1. Nb3Te [Pm-3n]: MS-B86bl heat of formation -0.26 eV/atom
2. Sc2Hf2N3 [#12]: r2SCAN Im ε_inter at ħω = 3 eV 8.3, Im ε_inter at ħω = 5 eV 4.4
3. Pd3Pt4Al2 [#12]: r2SCAN (remark: metallic, and in good metals electrons carry most of the heat) Pugh's ductility index (B/G) 4.02, longitudinal sound velocity 4.48 km/s, transverse elastic wave velocity vt 1.93 km/s, mean sound speed 2.19 km/s, θ_Debye 265 K, κph,min 0.77 W/mK
4. HgIr2O6 [C2/m]: r2SCAN hole effective mass at 10° from the a axis 0.50 mₑ, effective hole mass along a direction tilted 10° from the normal to the a–b plane 1.4 mₑ, b-axis hole effective mass 2.3 mₑ
5. 2D heterostructure GeH/antimonene: r2SCAN+rVV10 with HSE06 band edges (remark: this method failed a lab check: barrier for holes) valence band offset ΔEv (positive if lower in the top layer) 0.246 eV
6. In6IrO12 [#148]: r2SCAN stiffness coefficient c15 9.7 GPa
7. SmTl [Pm-3m]: r2SCAN average net Bader charge per Sm atom 1.27 e, average net Bader charge per Tl atom -1.27 e
8. Cd7HgS8 [#156]: Stillinger-Weber (force field) min. optical phonon freq. at Γ (imag. as negative) 31.08 cm-1
9. Ga6PAs4Sb [#25]: r2SCAN polycrystalline P-wave velocity 5.031 km/s, vt (polycrystal) 2.958 km/s, Debye temperature ΘD from the average sound velocity 341.9 K
10. SrYAgSn [#216]: r2SCAN real part of the dielectric constant at a wavelength of 633 nm 4.0, ε2 at 633 nm 17
11. HfZrGe2O8 [#119], (100) biaxial strain, ε = -1.5%: r2SCAN+D3(BJ) calculated band-gap energy 5.32 eV
12. La6RhZn5 [Immm]: r2SCAN bulk elastic modulus 55 GPa
13. V2WO8 [#8], substitutional N on the O site, Wyckoff position 2a (0.9, 0, 0.11): r2SCAN with HSE06 band edges number of singly occupied orbitals in the 0 charge state 1, number of singly occupied orbitals in the -1 charge state 0.00
14. CoRh2TeO8 [#65]: r2SCAN+U bulk elastic modulus 199 GPa
15. SnS [P4/nmm]: r2SCAN+rVV10 principal EFG component Vzz at the Sn site -19.6 ×10²¹ V/m², Sn-site field-gradient asymmetry parameter 0.00, principal EFG component Vzz at the S site 0.65 ×10²¹ V/m², S-site field-gradient asymmetry parameter 0.00, magnitude of the S quadrupole coupling constant 1.09 MHz, S NQR frequency ν_NQR (highest line) 0.545 MHz
16. Ta6InSb [Pm-3]: r2SCAN bulk elastic modulus 190 GPa
17. Sc10Ga3Te3 [#189]: r2SCAN stiffness coefficient c11 157 GPa, stiffness coefficient c12 59.9 GPa, stiffness coefficient c13 38.0 GPa, stiffness coefficient c33 130 GPa, stiffness coefficient c44 51.9 GPa
18. WGa4 [#229]: r2SCAN density of states at the Fermi level 0.045 per eV per atom
19. C24H20O4 [#14], external pressure of 2 GPa: r2SCAN+D4 calculated minimum direct band gap 0.327 eV
20. CaTe2F10 [#15]: r2SCAN+rVV10 energy above the convex hull 9 meV per atom, energy of cohesion 3.97 eV/atom, density 4.56 g cm⁻³, formation energy per atom including spin-orbit coupling -2.717 eV/atom
21. film of cubic Si(110) on trigonal Rb2PtC2(10-10): r2SCAN+rVV10 W_sep 0.46 J/m², shortest film–substrate distance 3.53 angstrom, interface dipole potential 3.04 eV
22. La2ScIr4Si3 [#115]: r2SCAN density of states at the Fermi level 0.47 per eV per atom
23. double perovskite tricalcium tellurate: r2SCAN orientation-averaged linear expansion coefficient α(300 K) 9.0 ×10⁻⁶ K⁻¹, mean coefficient of linear thermal expansion from 300 to 1000 K 10.5 ×10⁻⁶ K⁻¹, direction-averaged linear thermal expansivity at room temperature from a full quasi-harmonic calculation 9.4 ×10⁻⁶ K⁻¹, average Gruneisen parameter at room temperature 1.33, thermal pressure slope αV·KT at room temperature 3.3 MPa/K, zero-point volume expansion 0.78 % of volume
24. Sr6Zn5Ga [Cmmm]: r2SCAN free-carrier plasma energy without interband screening 3.72 eV, minimum unscreened plasma energy over polarizations 3.66 eV, position of the lowest plasmon resonance 9.56 eV, localised surface plasmon Q factor (−ε1/ε2) for 633 nm light 0.66, opaque-surface solar absorptance α_sol 32 %, luminous transmittance T_lum for a 10 nm thin film 38 %